Calculated properties

[r²SCAN+rVV10] orthorhombic Ba2 Bi2 Sn1 in Cmc21, #36, 119Sn Mössbauer parameters: δ(Sn) relative to CaSnO3 or SnO2 = 2.47 mm/s, tin quadrupole splitting Δ = 1.04 mm/s, Sn-site V_zz = -12.6 ×10²¹ V/m², quadrupole asymmetry parameter for tin = 0.02